Calculated properties

B1 yttrium phosphide by r²SCAN => plasma energy 1.7 eV, root mean square Fermi speed 0.59 ×10⁶ m/s, states of both spins at Fermi level 0.07 per eV per atom, electron phonon coupling lambda 0.10, transport electron phonon coupling 0.10, phonon energy below which half of the transport coupling lies 30 meV